Crystal	Space group	Functional	Calculated excess of the optical onset over the energy gap [eV]	E_onset (direct absorption, α = 10/μm) [eV]	Direct absorption coefficient at 589 nm [per μm]	Ideal solar cell efficiency η (thickness L = 0.5 μm, direct absorption) [%]
Ag₃F₈V	C222, no. 21	r2SCAN shifted to the HSE06 gap	0.24	0.45	7.8	0.6
K₂Li₂NpS₄	C2/m, no. 12	r2SCAN shifted to the HSE06 gap	0.27	3.12	0.00	5.7
AcNp₂Rb₃S₆	C2/m, no. 12	r2SCAN+rVV10 shifted to the HSE06 gap	0.26	2.40	5.9	19.6
BrHgIO₂Pb₂	Cm, no. 8	r2SCAN shifted to the HSE06 gap + spin-orbit coupling	0.47	3.37	0.00	3.9